Computed values

When ScZrP₂ (P4/mmm) is calculated with OFR2, the unit cell volume is 73.14 Å³ and the number of atoms in the cell is 4.